Formula, Space group, System, Theory, Remark, Result
tetragonal YLuBi, P4/nmm, cell parameters taken from YLuSb, PBEsol, -, DOS within ~0.2 eV of E_F 0.736 states/eV per atom
AgNi2In, P63/mmc, -, PBEsol, -, lowest zone-center optical phonon frequency (negative if imaginary) 70.63 cm^-1; phonon contribution to the basal-plane electrical resistivity at 300 K 13.54 uOhm cm; phonon-induced electrical resistivity in the c direction at 300 K 12.09 uOhm cm; total EPC strength λ 0.312; electron mean free path at 300 K 8.277 nm
LiLa2CrO6, P-1, -, r²SCAN+U, -, magnetic polarization J 0.084 T
monoclinic In2AlAs3, Cm, -, PBEsol, -, V/N 22 Å^3/atom
orthorhombic MgAl2GeN4, Pmn21, temperature: 300, Boltzmann equation in r²SCAN, -, "BTE-calculated mean phonon thermal conductivity κ_ph at 300 K using the r²SCAN functional 89.41 W/m-K; worst-direction phonon thermal conductivity k_ph at 300 K (Boltzmann transport, r2SCAN) 83.68 W/m-K; highest-to-lowest directional ratio of lattice thermal conductivity κ_l at 300 K obtained by solving the BTE with r2SCAN force constants 1.12; mean relative phonon linewidth at 300 K (r2SCAN) 0.3 %; relative coherence contribution to the lattice thermal conductivity at 300 K (BTE, r2SCAN) 0.24 %"
monoclinic CaAg2In2, C2/m, -, r2SCAN, -, 450 nm reflectance 58 %; 550 nm reflectance 62 %; 633 nm reflectance 63 %; 650 nm reflectance 63 %
Na2MnCr2Se6, C2/m, -, r²SCAN + spin-orbit coupling, -, magnetic anisotropy energy density 0.073 MJ/m³; E_MCA 0.037 meV per magnetic atom; total spin magnetisation (μ₀M_spin) 0.43 T
tetragonal Sc3Pd12Sb, P4/mmm, "Sc_{Pd}[0] (site 4 of 5), supercell of 32 atoms", r2SCAN, -, mean outward NN displacement Δr around the defect 0.063 Å; maximum displacement of a host atom from its unrelaxed position 0.277 Å
orthorhombic La3PuO4Cl4, Pmm2, -, r²SCAN+U, -, Pu magnetic moment 4.41 μ_B
NbW2MoB4, Amm2, -, r2SCAN, -, absorptive part of the interband relative permittivity at 0.5 eV 99; absorptive part of the interband relative permittivity at 0.75 eV 70; absorptive part of the interband relative permittivity at 1 eV 47; absorptive part of the interband relative permittivity at 1.25 eV 32; absorptive part of the interband relative permittivity at 1.5 eV 27; absorptive part of the interband relative permittivity at 2 eV 16
orthorhombic Zn3GaN3, Pnma, -, r2SCAN, -, ρ 6.33 g/cm³; formation energy ΔE_cp relative to the most competing phases 34 meV per atom; energy of cohesion 3.26 eV atom⁻¹
MgCd2S3, Imm2, "Cd on S's site, site 2b at 0 0.5 0.27", r²SCAN with HSE06 band edges, -, unpaired electron number in the q = +4 state 0.00; unpaired electron number in the q = +3 state 1; unpaired electron number in the q = +2 state 0.00
tetragonal Y2Fe3CoSi4, P-4m2, -, r²SCAN + spin-orbit coupling, -, total spin magnetisation (μ₀M_spin) 0.35 T
InAl5N4As2, R3, +1.6% biaxial strain in the (0001) plane, PBEsol, -, lowest zone-center optical phonon frequency (negative if imaginary) 90.00 cm^-1; direction-averaged optical dielectric constant 7.266; direction-averaged n(0) 2.696
C4H6AgN3O5, Pnma, -, r²SCAN+rVV10, -, V_zz at the Ag nucleus -5.28 ×10²¹ V/m²; asymmetry parameter of the electric field gradient at Ag 0.84
Cd3SeS2, Fdd2, "S vacancy, site 8a at 0 0 0.13", HSE06, further charges may be stable, (2+/0) thermodynamic transition level above the valence band edge 1.24 eV; (2+/0) thermodynamic transition level below the conduction band edge 0.65 eV